Computed values

Crystal  System  Theory  Electron work function [eV]
cementite-type tricobalt carbide(010)  top layer Co, then CoC  r²SCAN  4.27